First-principles data

intermetallic Zr3Ru (Immm, no. 71) by DFT (r2SCAN) → unit-cell volume 160.8 Å³, number of formula units Z 2
Sn3MgAs2Br2 (P-3m1, no. 164) by r²SCAN+rVV10 → cell volume (Z = 10) 2094 Å³
Mo2WS4Se2 (Cm, no. 8) by PET-OMat-S+D3(BJ) (machine-learned potential) → unit cell volume 328.8 Å³, number of formula units Z 2
ZrAgRbTeSe2 (Cmcm, no. 63) by r²SCAN+rVV10 → unit cell volume 687.6 Å³, number of atoms in the cell 24
NbTaC2 (P4/mmm) by optB86b-vdW → unit cell volume 44.63 Å³, number of formula units Z 1
barium iridium antimonide BaIr2Sb2 (P3_221, no. 154) by DFT (r2SCAN) → volume of the conventional unit cell 389.2 Å³, number of atoms in the cell 15
silicon dioxide (Pna2_1, no. 33) by DFT (PBEsol) → cell volume V 180.5 Å³, number of atoms in the cell 12, volume per atom 15.04 Å³
Ca2Ge3O8 (C2/m) by rigid-ion Morse (force field) → unit cell volume 307.6 Å³, number of formula units Z 2, volume per atom 11.83 Å³
scheelite-type PbWO4 (I41/a) by DFT (r2SCAN) → unit-cell volume 361.4 Å³, number of formula units Z 4, volume per atom 15.06 Å³
Mn2Co21B6 (Fm-3m) by DFT (r2SCAN) → conventional cell volume (Z = 4) 1129 Å³
lithium zinc cobalt fluoride Li2ZnCoF6 (R3, no. 146) by r²SCAN+U → conventional cell volume (hexagonal axes, 30 atoms) 308.1 Å³
hafnium vanadium nitride Hf3V5N8 (Pmm2, no. 25) by DFT (PBEsol) → unit cell volume 152.1 Å³, number of atoms in the cell 16
AlInB2SbP3 (Pmm2, no. 25) by PET-MAD-S 1.6 (machine-learned potential) → unit cell volume (8 atoms) 147.3 Å³
rubidium sodium tantalum oxide RbNaTa2O6 (R3m, no. 160) by DFT (LDA) → unit cell volume (hexagonal axes) 371.4 Å³, number of formula units Z 3
Sb4AlN5 (I-4m2, no. 119) by DFT (LDA) → unit cell volume 317.2 Å³, number of formula units Z 2
barium nickel indium fluoride BaNiInF7 (C2/c, no. 15) by PBE+U → cell volume V (40 atoms) 582.4 Å³
ytterbium iridium germanide YbIr2Ge2 (P4/nmm, no. 129) by DFT (r2SCAN) → volume of the unit cell (10 atoms) 177.7 Å³, volume per atom 17.77 Å³
alpha-BeH2 (Ibam) by vdW-DF-cx → conventional cell volume 275.4 Å³, number of formula units Z 12, volume per atom 7.650 Å³
tetragonal stannous oxide by rVV10 → unit cell volume (Z = 2) 74.87 Å³
effenbergerite (Han blue) by DFT (r2SCAN) → unit cell volume (64 atoms) 905.0 Å³
ZrPtSi (Pnma) by MACE-MPA-0 (machine-learned potential) → unit cell volume (Z = 4) 199.1 Å³, volume per atom 16.59 Å³
barium aluminum tantalate (P6_3/mmc, no. 194) by DFT (r2SCAN) → volume of the unit cell (40 atoms) 523.2 Å³, volume per atom 13.08 Å³
Ag2NaAsO4 (I-42m, no. 121) by DFT (r2SCAN) → volume of the unit cell (16 atoms) 240.5 Å³
lithium calcium arsenide LiCaAs (P6_3/mmc, no. 194) by DFT (r2SCAN) → unit cell volume (6 atoms) 124.1 Å³
EuMg2In5 (P4/mmm) by DFT (PBE) → cell volume V 202.7 Å³, number of formula units Z 1, volume per atom 25.34 Å³
Mg3In7Te8 (R-3m) by r²SCAN+rVV10 → unit-cell volume (hexagonal axes, 54 atoms) 1668 Å³
Ta2In2C (P63/mmc) by DFT (r2SCAN) → unit-cell volume (10 atoms) 174.6 Å³
ordered Hf0.5Zr0.5C (P4/mmm, no. 123) by DFT (r2SCAN) → volume of the conventional unit cell (4 atoms) 51.12 Å³
Ba3P2O2Te6 (P-3m1, no. 164) by DFT (r2SCAN) → unit cell volume (13 atoms) 455.8 Å³, volume per atom 35.06 Å³
intermetallic VRh3 (Pm-3m, no. 221) by DFT (r2SCAN) → unit-cell volume 53.76 Å³, number of atoms in the cell 4
intermetallic TiCu2Al (P2/m, no. 10) by SevenNet-l3i5 (machine-learned potential) → cell volume (4 atoms) 56.54 Å³
zirconium iron phosphide ZrFeP (P-62m, no. 189) by DFT (r2SCAN) → unit cell volume 130.4 Å³, number of atoms in the cell 9